First-principles data

crystal & space group & functional & La-5d N(E$_{F}$) per eV per La atom & La-4f N(E$_{F}$) per eV per La atom & Sc-3d N(E$_{F}$) per eV per Sc atom & Pt-5d N(E$_{F}$) per eV per Pt atom \\
\hline
La$_{2}$ScPt$_{2}$ & #127 & r2SCAN & 1.22 & 0.15 & 1.51 & 0.17 \\